Calculated properties

DFT (r2SCAN) predicts that RbPdH2 [Cmcm, No. 63] has a R(450 nm) of 18 %, a R(550 nm) of 20 %, a R(633 nm) of 22 % and a R(650 nm) of 22 %.
DFT (r2SCAN) predicts that Y4N2S3 [Pnnm] has a Bader partial charge averaged over Y sites of 2.01 e, a Bader partial charge averaged over N sites of -1.84 e and a Bader partial charge averaged over S sites of -1.45 e.